Q: What does GFN1-xTB (tight binding) give for AlB₇N₈ (space group Imm2) (remark: doubtful: it relaxed to a cell whose proportions differ from the given one's by over 8%)?
A: The cell volume (Z = 2) is 339.3 Å³.

Task: estimate the revPBE result for Zr₅Sn₃ (space group P6₃/mcm).
Answer: cell volume V (Z = 2) 372.0 Å³ and volume per atom 23.25 Å³